formula; symmetry; method; result
tetragonal Mn₂CoPd₉; P4/mmm, #123; PBEsol; unit cell volume (Z = 1) 169.4 Å³
TaCoRh6; P4/mmm; PBEsol; "unit cell volume 109.9 Å³; number of formula units Z 1; volume per atom 13.74 Å³"
tetragonal Ta₃Nb₂; I4/mmm, #139; PET-OMat-S (machine-learned potential); "unit cell volume 182.7 Å³; number of formula units Z 2"
tetragonal MgCd₄S₅; I4̄, #82; r2SCAN; "unit cell volume 496.0 Å³; number of formula units Z 2"